DFT results

- C1 Pd32 (Pm3̄m, No. 221), spin polarisation off: r2SCAN formation energy 0.02 eV/atom
- N1 Ti1 V2 (P4/nmm, No. 129): WC density of states within about 0.2 eV of the Fermi level 0.774 states/eV per atom
- FeRh6Cu (P4/mmm): r2SCAN permittivity at 633 nm (ε1) -28, permittivity at 633 nm (ε2) 34
- As1 Ca1 N1 Ni1 (P4/nmm, No. 129): r2SCAN lattice constant a 3.691 Å, lattice constant c 8.667 Å
- Cu1 Pt1 Ti1 Zn1 (F4̄3m, No. 216): r2SCAN bulk modulus 175 GPa
- Lu5 O12 Os2 (C2/m, No. 12): r2SCAN mean electron effective mass 9.10 m_e
- Eu3HgO (Pm-3m): r2SCAN+rVV10 electrons per atom (filled shells, Eu 5d) 1.5, band centre from the Fermi level (filled shells, Eu 5d) -2.14 eV, electrons per atom (filled shells, Eu 4f) 6.8, band centre from the Fermi level (filled shells, Eu 4f) -0.40 eV, electrons per atom (filled shells, Hg 5d) 9.8, band centre from the Fermi level (filled shells, Hg 5d) -7.23 eV
- Ba4CePd3O12 (C2/m): r2SCAN volume 14.9 Å³/atom